DFT results

calcium ferrite-type magnesium aluminium oxide, point defect Mg_Al, site 4c at 0.06 0.25 0.38 / r²SCAN with HSE06 band edges (remark: further charges may be stable) / (0/−) CTL above the VBM 1.53 eV / (0/−) CTL below the CBM 5.60 eV
InSe3 (space group No. 1), point defect O_Se, site 1a at 0.56 0.9 0.86 / r²SCAN+rVV10 with HSE06 band edges (remark: further charges may be stable) / (+/0) CTL above the VBM 0.15 eV / (+/0) CTL below the CBM 1.26 eV / (0/2−) CTL above the VBM 0.90 eV / (0/2−) CTL below the CBM 0.50 eV